According to r2SCAN, herbertsmithite (Cl2Cu3H6O6Zn) has a volume of the conventional unit cell (hexagonal axes) of 567.0 Å³ and a number of atoms in the cell of 54.
At the PBEsol level, SnHfO4 (Cmmm) shows a volume of the unit cell of 147.8 Å³ and a number of atoms in the cell of 12.